Crystal; Space group; Functional; Result
TiN deposited on GaAs (001); -; r²SCAN; interface energy 1.59 J/m²
YCuS2; P3m1, No. 156; r²SCAN; "highest phonon frequency 365 cm-1; highest longitudinal phonon frequency at gamma 362 cm-1; mean phonon frequency 189 cm-1; Debye temperature of the mean phonon frequency 363 K; widest phonon gap 20 cm-1; zero point energy 35.2 meV/atom"